Computed values

r2SCAN+rVV10 run on Bi2GaLiK2 [No. 72] finished: E_above_hull = 0.0 meV per atom, E_coh = 2.43 eV per atom, volumetric mass density = 5.07 g/cm³, formation enthalpy with spin-orbit coupling = -0.489 eV per atom